First-principles data

formula	symmetry	system	functional	DOS near EF (about ±0.4 eV) [states/eV per atom]	degree of spin polarisation around EF [%]	total spin magnetic moment of the cell [Bohr magnetons]	max. atomic spin moment ms [Bohr magnetons]
orthorhombic MnFeCo3Ni3	Pmmm, No. 47	Mg_Mn, 1-in-4 replacement	GGA-PBEsol	1.225	-12.96	39.26	2.689